Computed values

## Ca2RuZnO6 (I4/m, no. 87)
PBEsol+SOC results
remark: another spin order may be lower
total spin moment: 1.98 μB per formula unit

## Ag3AsSe4 (Pmn2_1, no. 31)
r²SCAN+rVV10 results
total spin moment: 0.00 μB per formula unit

## FeNiI4 (C2/m, no. 12)
vdW-DF-cx results
remark: another spin order may be lower
total spin moment: 5.98 μB per formula unit

## CuAl3O6 (P-1, no. 2)
r2SCAN meta-GGA results
total spin moment: 0.00 μB per formula unit